Ti2VMoTe8 (Pmm2) was studied in rev-vdW-DF2 (remark: another spin order may be lower), where its total magnetic moment per formula unit equals 0.64 μB.
rhombohedral FeMn2SnO6 (R3) was studied in AM05 (remark: not the ground state), where its net magnetic moment equals 12.04 μB/formula unit.
orthorhombic LiHS (lithium hydrosulfide) (Pmc21) was studied in r2SCAN+rVV10, where its total magnetic moment per formula unit equals 0.00 μB.
tetragonal LiZrAs (P4/nmm) was studied in r²SCAN, where its net moment equals 0.00 μB/formula unit.
RbCdIn2P3 (Ama2) was studied in r²SCAN, where its total magnetic moment equals 0.00 μB/formula unit.
Ac7Pt4As6 (R-3m) was studied in r²SCAN, where its total magnetic moment equals 0.00 μB per formula unit.
hexagonal TiTa4MoAs6 (P-6m2) was studied in r²SCAN, where its total magnetic moment equals 0.00 μB per formula unit.
tetragonal Ga2GeSe (I-42d) was studied in PBEsol, where its total magnetic moment equals 0.00 μB per formula unit.
tetragonal Fe4RhCo3 (P4/mmm) was studied in optB88-vdW, where its magnetic moment equals 17.36 μB/formula unit.
tetragonal Y2CoAg (P4/mmm) was studied in PBEsol, where its total magnetic moment per formula unit equals 0.45 μB.
orthorhombic K2CuVSe4 (Fddd) was studied in r²SCAN, where its magnetic moment equals 0.00 μB/formula unit.
Within r²SCAN, hexagonal Na2LiAs (P63/mmc) is found to have a net moment of 0.00 μB/formula unit.
trigonal Nb3Co8Pt (P3m1) was studied in MGGAC, where its total spin moment equals 14.30 μB per formula unit.
Within r²SCAN, rhombohedral Sr3NiPtO6 (R-3c) is found to have a total spin moment of 0.00 μB per formula unit.
monoclinic CoZnS2 (Cm) was studied in LDA, where its net moment equals 0.00 μB/formula unit.
rhombohedral KBe6I13 (R-3) was studied in r2SCAN+rVV10, where its total magnetic moment equals 0.00 μB per formula unit.
Within r2SCAN+U, monoclinic K2Cr4O13 (potassium tetrachromate) (Pc) is found to have a net moment of 0.00 μB/formula unit.
rhombohedral Ba2BiI (R-3m) was studied in HSE06, where its total spin moment equals 0.00 μB/formula unit.
Ta5Ni (C2/m) was studied in r²SCAN, where its net moment per formula unit equals 0.00 μB.
Fe2Pt (Cmmm) was studied in PBEsol, where its total magnetization per formula unit equals 5.66 μB.
Within HSE06, trigonal LiIrS2 (P-3m1) is found to have a total magnetic moment per formula unit of 0.00 μB.
rhombohedral ScBi2FeO6 (R3) was studied in SCAN (remark: another spin order may be lower), where its magnetic moment per formula unit equals 5.0 μB.
CsTmS2 (R-3m) was studied in LDA (VWN) (remark: other calculations of this phase find no net moment), where its total magnetic moment equals 2.00 μB per formula unit.
Within r2SCAN+U, monoclinic Mn5VO8 (C2/m) is found to have a magnetic moment of 4.00 μB per formula unit.
NaLiNd7Al3O16 (Cm) was studied in r²SCAN (remark: 4f moments left out), where its total magnetic moment per formula unit equals 0.00 μB.
orthorhombic Zr11Sn2Te3 (F222) was studied in r2SCAN+rVV10, where its total spin moment per formula unit equals 0.00 μB.
In4SbAsP2 (I-42m) was studied in r2SCAN+rVV10, where its magnetic moment equals 0.00 μB per formula unit.
triclinic TiGa31Sb24As8 (P1) was studied in r2SCAN+rVV10 (remark: the magnetic order is undecided), where its total magnetic moment per formula unit equals 1.00 μB.
Within PBE+U, rhombohedral Co2Mn3SbO8 (R-3m) (remark: another spin order may be lower) is found to have a net moment per formula unit of 7.99 μB.
Within r²SCAN, orthorhombic InSb(P2O7)2 (Pna21) is found to have a net magnetic moment of 0.00 μB/formula unit.
Within r²SCAN, monoclinic Li2HgGaAlS5 (C2) is found to have a total magnetic moment of 0.00 μB per formula unit.
cubic europium titanate was studied in LDA (remark: in its own antiferromagnetic order), where its total magnetic moment per formula unit equals 0.00 μB.